According to HSE06, Sn substituting for Si in a-Hf–Si–O (16.7 at.% Hf, 16.7 at.% Si and 66.7 at.% O) (⟨…⟩ over sites) (remark: this method missed its lab check; a learned potential made the glass) has an ε_vert(+1→0) − E_VBM of 2.29 eV, a vertical CTL (+1 → 0) depth from the CBM of 3.65 eV, an ε_vert(-1→0) − E_VBM of 1.74 eV, a vertical CTL (-1 → 0) depth from the CBM of 4.20 eV, an ε_vert(-1→-2) − E_VBM of 5.12 eV and a vertical CTL (-1 → -2) depth from the CBM of 0.82 eV.

According to HSE06, As substituting for Y in a-Y–O (40 at.% Y and 60 at.% O) (⟨…⟩ over sites) (remark: this method missed its lab check; a learned potential made the glass; often inside a band) has an ε_vert(0→+1) − E_VBM of -0.11 eV and a vertical CTL (0 → +1) depth from the CBM of 5.25 eV.

According to HSE06, Bi substituting for Si in a-N-Si (42.9 at.% Si, balance N) (⟨…⟩ over sites) (remark: this method missed its lab check in oxides; a learned potential made the glass; only 3 of 6 sites gave a value) has an ε_vert(0→+1) − E_VBM of 0.18 eV and a vertical CTL (0 → +1) depth from the CBM of 4.01 eV.